First-principles data

C₂N₂O₆S₂ [C2/c] / r²SCAN+D3(BJ) (remark: doubtful) / unit cell volume (48 atoms): 614.1 Å³
Ba₂MnAl₂O₆ [R-3m] / SevenNet-l3i5 (machine-learned potential) / unit cell volume (hexagonal axes, Z = 3): 528.4 Å³